{"formula": "KTbS₂(0001)/hexagonal MoTe₂(0001)", "xc": "r²SCAN+rVV10", "ideal work of separation [J/m2]": 0.212, "smallest cross-interface atomic separation [angstrom]": 3.45, "interfacial dipole energy [eV]": -1.88}
{"formula": "hexagonal ZrCoIn", "sg": "P6̄2m", "xc": "DFT (r2SCAN)", "product of resistivity and electron mean free path along the least favourable axis [×10⁻¹⁶ Ω m²]": 37.3, "spin polarization of the current [%]": 11}